According to r²SCAN+U, MnVO4 (Cmcm) has a cell volume of 282.5 Å³ and a number of formula units Z of 4.